{"compound": "V4AlSnC2", "space_group": "P-6m2, hexagonal", "method": "r²SCAN", "enthalpy of formation [eV/atom]": -0.5}